DFT results

Compound; Space group; System; Method; Result
ilmenite-type ZnSiO₃; R3̄, #148; (101̄1) surface, terminated by O over Si; DFT-r2SCAN; shift of the outer O atoms toward the vacuum, relative to the slab midplane 0.19 Å
V₅Ge₃; P6₃/mcm, #193; (0001) surface, terminated by half a plane of V over V₃Ge₃; DFT-r2SCAN; shift of the outer V atoms toward the vacuum, relative to the slab midplane -0.09 Å
MgCu2-type SrAl2; Fd-3m; (110) surface, ending in half a plane of Al over SrAl; DFT-r2SCAN; shift of the outer Al atoms toward the vacuum, relative to the slab midplane -0.32 Å
Pd₃Te₂; Cmcm, #63; (001) surface, terminated by half a plane of PdTe over Pd; DFT-r2SCAN; "shift of the outer Pd atoms toward the vacuum, relative to the slab midplane -0.33 Å; shift of the outer Te atoms toward the vacuum, relative to the slab midplane 0.01 Å"
Cu₂RuO₅; C2/m, #12; (001) surface, terminated by O over Ru; DFT-r2SCAN; shift of the outer O atoms toward the vacuum, relative to the slab midplane 0.06 Å
rammelsbergite (NiAs2); Pnnm; (100) surface, ending in As over Ni; DFT-r2SCAN; shift of the outer As atoms toward the vacuum, relative to the slab midplane -0.07 Å
ThGeO4; I41/amd; (101) surface, ending in Th over 2 O; DFT-r2SCAN; shift of the outer Th atoms toward the vacuum, relative to the slab midplane -0.27 Å
LaFe₃(BO₃)₄; R32, #155; (011̄2) surface, terminated by half a plane of O over FeB, half a plane of O and O; r²SCAN+U; shift of the outer O atoms toward the vacuum, relative to the slab midplane -0.26 Å